Simulation summary

At the PET-OMAD-S (machine-learned potential) level, HfZr$_{3}$Ni$_{4}$Sn$_{4}$ (space group No. 215) shows a volume of the unit cell (12 atoms) of 222.8 Å³.
At the DFT-PBEsol level, InGa$_{5}$N$_{6}$ (space group No. 156) shows a volume of the unit cell of 144.2 Å³, a number of formula units Z of 1 and a volume per atom of 12.02 Å³.
At the DFT-HSE06 level, ZrSiCSn (space group No. 156) shows a volume of the unit cell of 75.83 Å³ and a number of atoms in the cell of 4.
At the DFT-r2SCAN level, GdGaO$_{2}$ (space group No. 59) shows a volume of the unit cell (8 atoms) of 147.6 Å³.
At the GFN1-xTB (tight binding) level, In$_{3}$Al$_{2}$P$_{5}$ (space group No. 44) shows a volume of the unit cell of 485.0 Å³ and a number of formula units Z of 2.
According to r2SCAN+rVV10, RbKAsH (space group Cm) has a volume of the unit cell (8 atoms) of 268.6 Å³.
According to DFT-r2SCAN, AgSb$_{2}$S$_{3}$Cl (space group No. 11) has a volume of the unit cell of 322.4 Å³, a number of atoms in the cell of 14 and a volume per atom of 23.03 Å³.
According to r2SCAN+U+rVV10, Mn3Si4O12 (space group P-1) has a volume of the unit cell (Z = 1) of 226.5 Å³.
At the DFT-HSE06 level, K$_{3}$Na$_{2}$AgTe$_{3}$ (space group No. 38) shows a volume of the unit cell of 581.5 Å³ and a number of atoms in the cell of 18.
According to SevenNet-0 (machine-learned potential), Al$_{7}$As$_{4}$Sb$_{3}$ (space group No. 160) has a volume of the unit cell (hexagonal axes, 42 atoms) of 1100 Å³ and a volume per atom of 26.20 Å³.
According to DFT-r2SCAN, vacancy-ordered double perovskite Cs$_{2}$TiCl$_{6}$ has a volume of the unit cell (36 atoms) of 1107 Å³ and a volume per atom of 30.74 Å³.
According to DFT-HSE06, TlScF6 (space group R-3) has a volume of the unit cell (hexagonal axes, 24 atoms) of 417.9 Å³ and a volume per atom of 17.41 Å³.
According to DFT-r2SCAN, hexagonal MnNiGa (space group No. 194) has a volume of the unit cell (Z = 2) of 77.70 Å³ and a volume per atom of 12.95 Å³.
According to rVV10, dioptase (CuSiO$_{3}$·H$_{2}$O) has a volume of the unit cell (hexagonal axes, Z = 18) of 1476 Å³.
According to r2SCAN+rVV10, Ba$_{2}$NiRhBi$_{4}$ (space group No. 38) has a volume of the unit cell of 463.8 Å³ and a number of formula units Z of 2.
According to DFT-r2SCAN, TaTiNbMo$_{3}$ (space group No. 8) has a volume of the unit cell of 197.8 Å³, a number of formula units Z of 2 and a volume per atom of 16.49 Å³.
According to r2SCAN+U, ZrV$_{3}$O$_{9}$ (space group No. 9) has a volume of the unit cell (52 atoms) of 884.0 Å³.
At the BEEF-vdW level, La2Y2O (space group P4/mmm) shows a volume of the unit cell (Z = 1) of 135.9 Å³.
According to DFT-HSE06, TiRu$_{2}$CN$_{2}$ (space group No. 164) has a volume of the unit cell (Z = 1) of 59.80 Å³.
At the DFT-HSE06 level, Ba$_{2}$Ge$_{5}$Si$_{3}$O$_{18}$ (space group No. 174) shows a volume of the unit cell of 379.1 Å³ and a number of formula units Z of 1.
According to DFT-r2SCAN, TaNiSi (space group P21/m) has a volume of the unit cell of 239.4 Å³ and a number of atoms in the cell of 18.
At the GAM level, Sc$_{4}$P$_{3}$Se (space group No. 139) shows a volume of the unit cell (Z = 2) of 305.5 Å³.
At the r2SCAN-L level, B2 RuGa (space group No. 221) shows a volume of the unit cell of 27.35 Å³ and a number of atoms in the cell of 2.
According to WC, Al$_{3}$P$_{2}$As (space group No. 119) has a volume of the unit cell of 255.3 Å³ and a number of formula units Z of 2.
At the WC level, Li2HgSiTe4 (space group I-42m) shows a volume of the unit cell of 485.7 Å³ and a number of formula units Z of 2.
According to DFT-HSE06, ZrNi$_{3}$Si$_{2}$ (space group No. 191) (remark: doubtful) has a volume of the unit cell (Z = 1) of 77.44 Å³.
At the DFT-r2SCAN level, Pr$_{2}$MoTe$_{4}$O$_{14}$ (space group No. 2) shows a volume of the unit cell (Z = 2) of 685.9 Å³.
According to DFT-r2SCAN, ScAl$_{2}$N$_{3}$ (space group No. 119) has a volume of the unit cell (Z = 2) of 140.4 Å³ and a volume per atom of 11.70 Å³.
According to DFT-PBE, FeB-type HfSi (space group Pnma) has a volume of the unit cell (8 atoms) of 137.4 Å³ and a volume per atom of 17.17 Å³.
At the DFT-r2SCAN level, LaPt$_{5}$Al$_{2}$ (space group No. 71) shows a volume of the unit cell of 281.0 Å³, a number of atoms in the cell of 16 and a volume per atom of 17.56 Å³.
According to DFT-PBEsol, Fe$_{5}$Co$_{3}$NiPd (space group No. 8) has a volume of the unit cell (20 atoms) of 229.0 Å³.
According to SOGGA, LiBiS (space group No. 11) has a volume of the unit cell of 139.9 Å³, a number of formula units Z of 2 and a volume per atom of 23.31 Å³.